## V5Cu4Si4 (#87)
DFT-r2SCAN results
volume of the unit cell: 327.6 Å³
number of formula units Z: 2